Calculated properties

[r2SCAN+rVV10] Sr2LaTe3 (P-3m1, #164): formation energy from the elements = -1.94 eV/atom
[r2SCAN + SOC] TaCoNiGa (F-43m): MAE per unit volume = 0.71 MJ/m³, E_MCA = 0.23 meV per magnetic atom
[r2SCAN] Cu2ZnSiTeS3 (Cm), (010) surface, ending in S over Cu, from the bulk band edges: surface ionisation energy = 5.36 eV
[r2SCAN+D3(BJ)] HfPtS4 (P1): calculated lowest direct bandgap = 1.224 eV
[r2SCAN+rVV10] cubic SrHg(110)/tetragonal HgCdTe2(100) [zincblende (110)]: shortest distance across the interface = 2.83 angstrom, interfacial dipole = -1.86 eV
[r2SCAN] Zn3WN4 (010) (Pmn2_1, #31): surface ionisation energy = 5.57 eV
[r2SCAN] Sc2CH2 (P-3m1, #164): perceptual lightness L* = 70, color coordinate a* = -11, CIELAB b* (+ yellow, − blue) = 10, CIELAB chroma C* = 15
[r2SCAN] Ca4PdAg (C2/c, #15): average volume per atom = 30.3 Å³/atom
[r2SCAN+rVV10] K2NaInBr6 (P21/c): average volume of potassium atoms by Bader partitioning = 21.7 Å3, average volume of sodium atoms by Bader partitioning = 9.4 Å3, average volume of indium atoms by Bader partitioning = 15.1 Å3, average volume of bromine atoms by Bader partitioning = 39.9 Å3
[r2SCAN] La3Pd12Sn (P4/mmm): free-carrier plasma energy without interband screening = 3.26 eV, minimum unscreened plasma energy over polarizations = 2.75 eV, lowest plasmon energy = 9.96 eV, solar absorptance αs (opaque) = 50 %, daylight transmittance of a 10 nm film = 22 %, spectral width of the hyperbolic regime = 0.00 eV
[r2SCAN] SmNb2N4 (Pnma, #62): incompressibility = 218 GPa
[r2SCAN] V5Ni4Pd (P4/mmm, #123): normalized volume derivative of the magnetic moment, (V/M)(dM/dV) = 7.25, bulk modulus = 193 GPa
[r2SCAN with hybrid band edges] Al0.8B0.2O1.5/gallium nitride (remark: a learned potential made the glass): valence-band offset ΔEv (barrier for holes from GaN into Al0.8B0.2O1.5) = 1.373 eV
[r2SCAN] RhIn5 (Pmma, #51): Drude plasma frequency = 5.01 eV, root-mean-square Fermi velocity = 8.03 ×10⁵ m/s, bulk resistivity × electron mean free path = 16.6 ×10⁻¹⁶ Ω m², ωp,min = 3.84 eV, maximum plasma energy ħω_p = 5.69 eV, electrical resistivity times electron mean free path (ρ·λ) for transport along the best axis = 13.0 ×10⁻¹⁶ Ω m²
[r2SCAN] Ra2GdSbO6 (Fm-3m): formation energy from the elements = -2.84 eV/atom
[r2SCAN] LaNiCu4 (P-6m2, #187): density of states at the Fermi level = 0.47 per eV per atom
[r2SCAN] ScPtAl (P-62m, #189): incompressibility = 135 GPa
[r2SCAN] Sr4AlSn3 (Pmm2): Sr 4d partial density of states at the Fermi level per eV per Sr atom = 0.27, Al 3p partial density of states at the Fermi level per eV per Al atom = 0.47, Sn 5s partial density of states at the Fermi level per eV per Sn atom = 0.011, Sn 5p partial density of states at the Fermi level per eV per Sn atom = 0.16
[r2SCAN] LaIr3Si7 (11-23) (R-3c, #167), top layer Si, then Si and 2 Si, from the bulk band edges: surface electron affinity χ = 4.04 eV
[HSE06] AgBiCl4 (C2/c, #15): calculated band gap = 4.17 eV
[r2SCAN] NbAsP (Cm, #8): unit cell dimension a = 9.137 angstrom, unit-cell edge length b = 3.356 angstrom, lattice parameter c = 7.704 angstrom, crystal density = 6.418 g/cm³, ⟨dNN⟩ = 2.526 angstrom, ∠(a, c) of the conventional cell = 119.4 degrees
[r2SCAN + SOC] Mg2ZnF6 (Pnnm, #58), electrons as charge carriers: Seebeck coefficient at 900 K and a carrier concentration of 1e+18 cm⁻³ = -561 uV/K, Seebeck coefficient at 900 K and a carrier concentration of 1e+19 cm⁻³ = -364 uV/K, Seebeck coefficient at 900 K and a carrier concentration of 1e+20 cm⁻³ = -178 uV/K
[r2SCAN] Cs11K3 (Immm, #71): average volume per atom = 113.8 Å³/atom
[r2SCAN] Sc12Fe6Ga (Im-3): density of states at the Fermi level = 0.88 per eV per atom
[r2SCAN] ZrAuSb2 (Amm2): ρλ along the worst axis = 13.5 ×10⁻¹⁶ Ω m²
[r2SCAN] epsilon-Cu3Sb: perceptual lightness L* = 84, color coordinate a* = -1, CIELAB b* (+ yellow, − blue) = 1, CIELAB chroma C* = 1
[r2SCAN] CeNi4Cd (F-43m, #216): bulk modulus = 147 GPa
[r2SCAN] La4PdSn (P21/m): Sn 5s PDOS per atom integrated over occupied states = 1.3, barycentre of the filled part of the Sn 5s band referenced to the Fermi energy = -7.18 eV, Sn 5p PDOS per atom integrated over occupied states = 2.8, barycentre of the filled part of the Sn 5p band referenced to the Fermi energy = -1.93 eV
[r2SCAN] a-La0.57Si0.31Al0.06Y0.06O1.026N0.419 (remark: a learned potential made the glass): ε(0) = 20.524
[r2SCAN+rVV10] InSbSe (Pm, #6): phonon free energy at 50 K = 21 meV atom⁻¹, phonon free energy at 100 K = 14 meV atom⁻¹, phonon free energy at 200 K = -15 meV atom⁻¹, phonon free energy at 298 K = -54 meV atom⁻¹, phonon free energy at 600 K = -220 meV atom⁻¹, phonon free energy at 1000 K = -500 meV atom⁻¹
[r2SCAN] ScAlO3 (P2_1/m, #11): electronic dielectric constant = 3.32, ionic dielectric constant = 6.44, refr. index = 1.82, n_max − n_min = 0.109, reflectance R (hν < Eg) = 0.085, electronic polarisability = 6.16 Å³ per formula unit
[r2SCAN] TaVCrRu (P4mm): average volume per atom = 14.0 Å³/atom